First-principles data

Q: What does PBEsol, at the ground state's structure give for Sr9Lu3ScGa2O18 (space group P-3)?
A: The Ce(III) 5d level depth below E$_C$ (est.) is 0.54 eV.